Simulation summary

Crystal & Symmetry & System & Functional & Result \\
\hline
Ga2ZnTe3Se & No. 1 & mobile electrons & r²SCAN+SOC & max. power factor/τ (Seebeck magnitude ≥ 100 μV/K, T = 300 K) 2.1 ×10¹⁰ W/(m K² s); max. power factor/τ (Seebeck magnitude ≥ 100 μV/K, T = 600 K) 25 ×10¹⁰ W/(m K² s) \\
skutterudite CoAs3 & Im-3 & holes & HSE06+SOC & (PF/τ)_max (300 K) 1.3 ×10¹⁰ W/(m K² s); (PF/τ)_max (600 K) 3.8 ×10¹⁰ W/(m K² s); (PF/τ)_max (900 K) 7.0 ×10¹⁰ W/(m K² s) \\